First-principles data

Ca2AuP (Fm-3m), (111) surface | r2SCAN meta-GGA (remark: may be polar) | surface energy σ: 0.8 J m-2
SnO (P2_13) | HSE06 hybrid DFT | theoretical min. direct gap: 2.90 eV; vs observed: SnO (P4/nmm): smallest direct gap = 2.5 eV
TlFeF3 (Cmmm) | r2SCAN+U | magnetic moment: 0.0 Bohr magnetons per atom
PbSn4SeTe4 (I4mm), +3% biaxial strain in the (100) plane | r2SCANh | theoretical smallest valence-to-conduction band gap at the same k-point: 0.675 eV
Co6Hf4CdMg3 (Pm) | DFT (PBEsol) | formation energy from the elements: 0.0 eV per atom
HfRaSe3 (P6_3/mmc) | r2SCAN+rVV10 | calculated density: 7.39 g/cm^3 | decomposition energy (negative if stable): -13 meV atom⁻¹ | energy of cohesion: 5.18 eV per atom
Ag2SeO4 (Fddd) | r2SCAN meta-GGA (remark: without LO-TO splitting) | ω_max(Γ): 835 cm⁻¹
In2Sr (P6_3/mmc), conduction electrons | HSE06 with spin–orbit coupling | 600 K Seebeck coefficient when doped to 1e+18 carriers per cubic centimeter: -40 μV/K | 600 K Seebeck coefficient when doped to 1e+19 carriers per cubic centimeter: -40 μV/K | 600 K Seebeck coefficient when doped to 1e+20 carriers per cubic centimeter: -46 μV/K | 600 K Seebeck coefficient when doped to 1e+21 carriers per cubic centimeter: -55 μV/K
NaKGeO3 (Pna2_1), at T = 300 K | r2SCAN meta-GGA | lattice contribution to the thermal conductivity parallel to a: 1.6 W m-1 K-1 | b-axis lattice thermal conductivity: 1.4 W m-1 K-1 | κ_L along c: 1.7 W m-1 K-1
Fe2Ca3O5 (Immm) | DFT (PBEsol) (remark: doubtful) | lowest q = 0 optical phonon frequency ν_opt (minus sign if imaginary): 113.5 cm⁻¹
AgCu7 (Cmmm) | r2SCAN meta-GGA | modulus of elasticity in shear: 47.4 GPa | tensile modulus: 129 GPa | lateral contraction ratio ν: 0.36 | calculated density: 9.41 g/cm^3 | bulk modulus: 153 GPa | A^U: 2.1
Sn2CuPt4Ba (R-3m) | r2SCAN meta-GGA | Fermi-level density of states g(E_F) in the presence of SOC: 0.43 per eV per atom
BiCa2 (I4/mmm), at T = 300 K | r2SCAN+rVV10 | lattice contribution to the thermal conductivity parallel to a: 3.1 W m-1 K-1 | b-axis lattice thermal conductivity: 3.1 W m-1 K-1 | κ_L along c: 2.6 W m-1 K-1
InCuY2Se4 (Cmcm) | r2SCAN+rVV10 | elastic constant C44: 18.8 GPa | elastic constant C55: 26.5 GPa | elastic constant C66: 41.4 GPa
Nb4TiTe2S6 (P6_3/mmc) | DFT (PBEsol) (remark: the magnetic order is undecided) | largest local moment: 0.10 μB | volume magnetization μ_0M: 0.00 T | magnitude of the spin polarisation of the Fermi-level density of states: 60 % | energy of the lowest non-ferromagnetic order relative to the ferromagnetic state: 0.0 meV per magnetic atom
Cs2SnCl3Br (I4mm) | r2SCAN meta-GGA (remark: doubtful) | lowest q = 0 optical phonon frequency ν_opt (minus sign if imaginary): -74.69 cm⁻¹